GGA-PBEsol predicts that BaFe2C2 in I4/mmm, #139 ((001) biaxial strain, ε = -3%) has a mean atomic volume of 13.0 Å³/atom. r2SCAN+rVV10 gives BaCa2As2 in P-3m1, #164 a mean atomic volume of 32.5 Å³/atom.